formula  symmetry  theory  result
KRb3AuICl2  Pm  PBEsol+D3(BJ)  unit cell volume 286.7 Å³; number of atoms in the cell 8; volume per atom 35.83 Å³
V4C  Pm-3m  PBE  conventional cell volume (Z = 1) 62.53 Å³; volume per atom 12.51 Å³
rock-salt InSe  -  r2SCAN  unit-cell volume (Z = 4) 201.4 Å³; volume per atom 25.17 Å³
Heusler Ni2ZrIn  -  r2SCAN  volume of the conventional unit cell 246.4 Å³; number of atoms in the cell 16